Computed values

r2SCAN meta-GGA predicts that tetragonal GaRh4Zn2Zr (space group P4/mmm) has a hull distance of 0.0 meV atom⁻¹, an atomization energy per atom of 4.94 eV/atom, a density of states at the Fermi energy of 0.23 per eV per atom, a bare electronic specific heat coefficient γ of 4.24 mJ/(mol K²) and a theoretical density of 10.2 g/cc.
r2SCAN meta-GGA gives monoclinic Ba3CuO9Tc2 (space group C2/m) a hull distance of 17 meV atom⁻¹, an atomization energy per atom of 5.41 eV/atom, a density of states at the Fermi energy of 0.38 per eV per atom, a bare electronic specific heat coefficient γ of 13.3 mJ/(mol K²) and a theoretical density of 6.79 g/cc.